Simulation summary

According to WC, PtS (space group P42/mmc) has a unit cell volume (4 atoms) of 73.96 Å³.

According to DFT-PBEsol, B2 AlCo (space group Pm3̄m, #221) has a conventional cell volume (Z = 1) of 22.49 Å³ and a volume per atom of 11.24 Å³.

At the PET-OMat-S+D3(BJ) (machine-learned potential) level, Al₂O₇Rb₂Sb₂ (space group P3̄m1, #164) shows a unit-cell volume (Z = 1) of 237.4 Å³.

According to MACE-MPA-0 (machine-learned potential), GeSiTi (space group F222, #22) has a unit cell volume (Z = 8) of 361.3 Å³.

At the PET-MAD-S 1.6 (machine-learned potential) level, YInSiMoS8 (space group I-4m2) shows a unit cell volume (Z = 2) of 584.4 Å³ and a volume per atom of 24.35 Å³.

According to PET-MAD-S 1.6+D3(BJ) (machine-learned potential), O₃PbSi (space group Amm2, #38) has a cell volume V of 125.8 Å³ and a number of formula units Z of 2.

According to DFT-r2SCAN, CaF₆LiY (space group I4₁/a, #88) has a unit cell volume of 911.5 Å³ and a number of formula units Z of 8.

At the DFT-r2SCAN level, Al₄GaN₂P₃ (space group I4̄m2, #119) shows a unit cell volume of 314.4 Å³ and a number of atoms in the cell of 20.